DFT results

Q: What does r2SCAN+rVV10 give for InNaBr4 (P2_12_12_1, orthorhombic)?
A: The elastic constant (C11) is 28.1 GPa, the elastic constant (C12) is 10.5 GPa, the elastic constant (C13) is 9.5 GPa, the elastic constant (C22) is 22.8 GPa, the elastic constant (C23) is 9.5 GPa and the elastic constant (C33) is 19.4 GPa.

Task: estimate the r²SCAN result for TlBa2(OH)7 (C2/c).
Answer: elastic constant (C11) 69.5 GPa, elastic constant (C12) 29.3 GPa, elastic constant (C13) 34.2 GPa, elastic constant (C22) 58.6 GPa, elastic constant (C23) 35.4 GPa and elastic constant (C33) 71.7 GPa

Q: What does r²SCAN give for IrMgAgF6 (P-31c, trigonal)?
A: The elastic constant (C11) is 96.9 GPa, the elastic constant (C12) is 58.6 GPa, the elastic constant (C13) is 45.3 GPa, the elastic constant (C33) is 51.8 GPa, the elastic constant (C44) is 16.3 GPa and the elastic constant (C15) is 3.7 GPa.

Q: What does r²SCAN give for Mo4W3V (Pmmm, orthorhombic)?
A: The elastic constant (C44) is 165 GPa, the elastic constant (C55) is 114 GPa and the elastic constant (C66) is 114 GPa.

Task: estimate the r²SCAN result for V2ZnBa2O8 (P2_1/c, monoclinic).
Answer: elastic constant (C44) 30.4 GPa, elastic constant (C55) 38.2 GPa, elastic constant (C66) 28.8 GPa, elastic constant (C15) 1.6 GPa, elastic constant (C25) -3.6 GPa and elastic constant (C35) -2.5 GPa

Task: estimate the r²SCAN result for Y2MnO2Se2 (P-4m2).
Answer: elastic constant (C11) 169 GPa, elastic constant (C12) 42.9 GPa, elastic constant (C13) 43.8 GPa, elastic constant (C33) 110 GPa, elastic constant (C44) 25.4 GPa and elastic constant (C66) 47.9 GPa

Q: What does r²SCAN give for ZnAg2SrF8 (P-1, triclinic)?
A: The elastic constant (C44) is 24.6 GPa, the elastic constant (C55) is 27.8 GPa, the elastic constant (C66) is 43.4 GPa, the elastic constant (C14) is -1.9 GPa, the elastic constant (C15) is -7.0 GPa and the elastic constant (C16) is -6.8 GPa.

Task: estimate the r²SCAN result for B2SO6 (Ibam).
Answer: elastic constant (C11) 146 GPa, elastic constant (C12) 4.1 GPa, elastic constant (C13) 5.6 GPa, elastic constant (C22) 186 GPa, elastic constant (C23) 90.6 GPa and elastic constant (C33) 257 GPa

Q: What does r²SCAN give for MgGa2S4 (C2/c)?
A: The elastic constant (C44) is 33.3 GPa, the elastic constant (C55) is 21.4 GPa, the elastic constant (C66) is 29.5 GPa, the elastic constant (C15) is -0.4 GPa, the elastic constant (C25) is -11.1 GPa and the elastic constant (C35) is -11.5 GPa.

Q: What does r2SCAN+rVV10 give for C10H24CdCl2N4S2 (P-1)?
A: The elastic constant (C11) is 34.1 GPa, the elastic constant (C12) is 13.4 GPa, the elastic constant (C13) is 13.3 GPa, the elastic constant (C22) is 23.6 GPa, the elastic constant (C23) is 11.9 GPa and the elastic constant (C33) is 16.3 GPa.

Task: estimate the r²SCAN result for RhFeYSi2 (I-4m2, tetragonal).
Answer: elastic constant (C11) 240 GPa, elastic constant (C12) 107 GPa, elastic constant (C13) 82.4 GPa, elastic constant (C33) 194 GPa, elastic constant (C44) 94.6 GPa and elastic constant (C66) 81.8 GPa

Q: What does r²SCAN give for Au7Sb3 (Immm, orthorhombic)?
A: The elastic constant (C11) is 127 GPa, the elastic constant (C12) is 56.9 GPa, the elastic constant (C13) is 116 GPa, the elastic constant (C22) is 197 GPa, the elastic constant (C23) is 59.1 GPa and the elastic constant (C33) is 124 GPa.

Q: What does r²SCAN give for CaAl2B28 (P1)?
A: The elastic constant (C44) is 213 GPa, the elastic constant (C55) is 209 GPa, the elastic constant (C66) is 204 GPa, the elastic constant (C14) is -30.1 GPa, the elastic constant (C15) is -27.2 GPa and the elastic constant (C16) is 0.2 GPa.

Q: What does r²SCAN give for NiAsS (Pmn2_1, orthorhombic)?
A: The elastic constant (C44) is 65.5 GPa, the elastic constant (C55) is 52.9 GPa and the elastic constant (C66) is 47.6 GPa.

Task: estimate the r²SCAN result for RbSbB2O6 (Cc, monoclinic).
Answer: elastic constant (C11) 84.5 GPa, elastic constant (C12) 34.6 GPa, elastic constant (C13) 79.7 GPa, elastic constant (C22) 179 GPa, elastic constant (C23) 24.7 GPa and elastic constant (C33) 122 GPa

Task: estimate the r²SCAN result for Mg7P2O16H8 (P2_1/c, monoclinic).
Answer: elastic constant (C11) 157 GPa, elastic constant (C12) 60.9 GPa, elastic constant (C13) 40.1 GPa, elastic constant (C22) 197 GPa, elastic constant (C23) 53.3 GPa and elastic constant (C33) 167 GPa

Q: What does r2SCAN+U give for melilite-type MnSr2Ge2O7?
A: The elastic constant (C11) is 121 GPa, the elastic constant (C12) is 73.0 GPa, the elastic constant (C13) is 51.3 GPa, the elastic constant (C33) is 130 GPa, the elastic constant (C44) is 25.3 GPa and the elastic constant (C66) is 40.2 GPa.

Task: estimate the r²SCAN result for Nb6TaHf (Amm2, orthorhombic).
Answer: elastic constant (C44) 36.8 GPa, elastic constant (C55) 50.8 GPa and elastic constant (C66) 20.9 GPa

Q: What does r²SCAN give for Pd13Te2 (P-1, triclinic)?
A: The elastic constant (C24) is -21.5 GPa, the elastic constant (C25) is -1.6 GPa, the elastic constant (C26) is 1.7 GPa, the elastic constant (C34) is 15.8 GPa, the elastic constant (C35) is 13.5 GPa and the elastic constant (C36) is -4.6 GPa.

Task: estimate the r²SCAN result for SnRh2Ca2 (C2/c, monoclinic).
Answer: elastic constant (C11) 133 GPa, elastic constant (C12) 50.1 GPa, elastic constant (C13) 70.6 GPa, elastic constant (C22) 95.1 GPa, elastic constant (C23) 52.4 GPa and elastic constant (C33) 128 GPa

Q: What does r²SCAN give for ordered Ga0.5Al0.5 (C2/m, monoclinic)?
A: The elastic constant (C44) is 10.1 GPa, the elastic constant (C55) is 8.8 GPa, the elastic constant (C66) is 16.9 GPa, the elastic constant (C15) is 2.7 GPa, the elastic constant (C25) is -3.4 GPa and the elastic constant (C35) is 0.0 GPa.

Task: estimate the r²SCAN result for Hf2Co2Cu (Immm).
Answer: elastic constant (C44) 31.9 GPa, elastic constant (C55) 55.8 GPa and elastic constant (C66) 58.0 GPa

Task: estimate the r2SCAN+U result for BaCrP2O8 (C2/m, monoclinic).
Answer: elastic constant (C46) 1.7 GPa

Task: estimate the r²SCAN result for AuAg5F8 (I-4, tetragonal).
Answer: elastic constant (C16) -4.9 GPa

Q: What does r2SCAN+rVV10 give for C11H13N2O5PZn (P21)?
A: The elastic constant (C46) is -2.3 GPa.

Task: estimate the r²SCAN result for Sc6As2Te3S (C2/m, monoclinic).
Answer: elastic constant (C46) -7.4 GPa

Task: estimate the r²SCAN result for Ru6Ta2C (Fm-3m, cubic).
Answer: elastic constant (C11) 474 GPa, elastic constant (C12) 229 GPa and elastic constant (C44) 206 GPa

Task: estimate the r²SCAN result for IrNiSr (Imma, orthorhombic).
Answer: elastic constant (C44) 59.5 GPa, elastic constant (C55) 50.8 GPa and elastic constant (C66) 44.6 GPa

Q: What does r2SCAN+rVV10 give for C4H5O3F3 (P-1)?
A: The elastic constant (C24) is 1.1 GPa, the elastic constant (C25) is -0.5 GPa, the elastic constant (C26) is -1.7 GPa, the elastic constant (C34) is -1.3 GPa, the elastic constant (C35) is 1.1 GPa and the elastic constant (C36) is -0.6 GPa.

Q: What does r²SCAN give for Ag2F3 (C2/c)?
A: The elastic constant (C44) is 11.7 GPa, the elastic constant (C55) is 21.3 GPa, the elastic constant (C66) is 12.0 GPa, the elastic constant (C15) is 16.0 GPa, the elastic constant (C25) is 7.5 GPa and the elastic constant (C35) is 25.9 GPa.

Q: What does r²SCAN give for CaSr4Ba7 (C2/m, monoclinic)?
A: The elastic constant (C46) is 3.9 GPa.

Task: estimate the r2SCAN+U result for Sr2LaV3O9 (C2/m).
Answer: elastic constant (C46) -2.2 GPa